Calculations on Ba<sub>2</sub>HgCdTe<sub>4</sub> (I-42m, no. 121) with HSE06 yield a volume of the unit cell of 537.1 Å³ and a number of formula units Z of 2.